DFT results

tetragonal Nb4W5 in I4/mmm by r²SCAN -> energy above the convex hull 19 meV atom⁻¹, atomization energy per atom 7.33 eV atom⁻¹, Fermi-level density of states 0.52 per eV per atom, bare electronic specific heat coefficient γ 11.07 mJ/(mol K²), volumetric mass density 14.28 g/cm^3, E_form (SOC) -0.031 eV atom⁻¹
MoPt2-type VPt2, -2.25% biaxial strain in the (010) plane, other dimensions held by PBEsol+DMFT -> electronic specific-heat coefficient γ 5.406 mJ/(mol K²)
rhombohedral Mg3Zn8Ga in R3m by r²SCAN -> energy above the convex hull 50 meV atom⁻¹, atomization energy per atom 1.72 eV atom⁻¹, Fermi-level density of states 0.28 per eV per atom, bare electronic specific heat coefficient γ 7.8 mJ/(mol K²), volumetric mass density 5.74 g/cm^3
monoclinic Ti4MoBi in C2/m, (110) facet, 12.9 Å film by PBEsol+DMFT -> electronic specific-heat coefficient γ 16.176 mJ/(mol K²)
hexagonal YSc3 in P-6m2 by r²SCAN -> energy above the convex hull 45 meV atom⁻¹, atomization energy per atom 4.01 eV atom⁻¹, Fermi-level density of states 0.78 per eV per atom, bare electronic specific heat coefficient γ 7.36 mJ/(mol K²), volumetric mass density 3.43 g/cm^3
orthorhombic CdSnAsP in I212121 by harmonic phonons in HSE06 (as a correction to r2SCAN's) -> HSE06 vibrational entropy S_vib at 298 K 142.4 J/(mol K), isochoric phonon heat capacity at 298 K (harmonic, HSE06 hybrid functional) 92.8 J/(mol K), first phononic band gap edge ratio ω_top/ω_bottom from HSE06 (1 when there is no gap) 1.09, maximum HSE06 phonon frequency at Γ (no NAC) 332 cm⁻¹, frequency of the most unstable phonon mode in HSE06 (negative, or 0 if all modes are stable) 0 cm⁻¹, lowest ω_opt(Γ) from HSE06 (< 0 if imaginary) 55 cm⁻¹
monoclinic Tl3Mn2VSe6 in C2/m by r²SCAN -> energy above the convex hull 39 meV atom⁻¹, atomization energy per atom 3.43 eV atom⁻¹, Fermi-level density of states 0.37 per eV per atom, bare electronic specific heat coefficient γ 10.6 mJ/(mol K²), volumetric mass density 7.26 g/cm^3, E_form (SOC) -0.682 eV atom⁻¹
V3Ga2, (100) film, about 10 Å thick by PBEsol+DMFT -> electronic specific-heat coefficient γ 15.830 mJ/(mol K²)
orthorhombic Ag3Au8Zn2 in Cmmm by r²SCAN -> energy above the convex hull 51 meV atom⁻¹, atomization energy per atom 3.07 eV atom⁻¹, Fermi-level density of states 0.23 per eV per atom, bare electronic specific heat coefficient γ 7.0 mJ/(mol K²), volumetric mass density 13.92 g/cm^3, E_form (SOC) -0.076 eV atom⁻¹
hexagonal MoNi3Co2 in P-6m2 by PBEsol+DMFT -> electronic specific-heat coefficient γ 84.84 mJ/(mol K²)
K6TcAs4 in P63mc by r2SCAN+rVV10 -> energy above the convex hull 6 meV atom⁻¹, atomization energy per atom 2.72 eV atom⁻¹, Fermi-level density of states 0.52 per eV per atom, bare electronic specific heat coefficient γ 13.4 mJ/(mol K²), volumetric mass density 2.91 g/cm^3
cubic perovskite RbPdF3 by r²SCAN -> phonon entropy S_ph(50 K) 19.5 J/(mol K), phonon entropy S_ph(100 K) 59.5 J/(mol K), phonon entropy S_ph(200 K) 122.0 J/(mol K), phonon entropy S_ph(298 K) 165.5 J/(mol K), phonon entropy S_ph(600 K) 248.5 J/(mol K), phonon entropy S_ph(1000 K) 311.5 J/(mol K)